Computed values

a crystal of MoS2 grown at anion share 0.3 and a temperature of 400 °C, with niobium doping of 10^20.5 per cm³ was studied in our DFT code (r2SCAN) (remark: in holes, at the solubility limit), where its common logarithm of the doping limit per cubic centimetre equals 19.37. ZnTe, doped with 10^17.75 cm⁻³ Sb, grown at 1000 °C with anion share 0.2 was studied in HSE (33% exact exchange) defect energies in mass action (remark: in holes, at the solubility limit), where its common logarithm of the doping limit per cubic centimetre equals 18.08. Within VASP (PBEsol with hybrid band edges), a crystal of GaAs grown at anion share 0.6 and a temperature of 875 °C, with beryllium doping of 10^19 per cm³ (remark: in holes, at the solubility limit) is found to have a common logarithm of the doping limit per cubic centimetre of 20.17. Within VASP (PBEsol), germanium–silicon with 40% silicon content, grown at 900 °C and doped with gallium to 10^19.33 atoms/cm³ (remark: in holes, at the solubility limit) is found to have a common logarithm of the doping limit per cubic centimetre of 20.77. a crystal of ZnTe grown at anion share 0.45 and a temperature of 1000 °C, with lithium doping of 10^15.87 per cm³ was studied in VASP (PBEsol) (remark: in holes, at the solubility limit), where its common logarithm of the doping limit per cubic centimetre equals 19.98. Within our DFT code (r2SCAN), aluminum-doped 4H-SiC with a doping concentration of 10^17.7 cm⁻³, grown at 1870 °C and anion share 1 (remark: in holes, at the solubility limit) is found to have a common logarithm of the doping limit per cubic centimetre of 20.34. AlAs with dopant densities of 10^19.12 cm⁻³ for Be and 10^19.1 cm⁻³ for Te after growth at 900 °C with anion share 0.34 was studied in HSE (33% exact exchange) defect energies in mass action (remark: in holes, at the solubility limit), where its common logarithm of the doping limit per cubic centimetre equals 17.60. a crystal of GaSe grown under hydrogen at 10^−2.5 bar, anion share 0.9 and a temperature of 900 °C, with cadmium doping of 10^17 per cm³ was studied in VASP (PBEsol with hybrid band edges) (remark: in holes, at the solubility limit), where its common logarithm of the doping limit per cubic centimetre equals 16.45.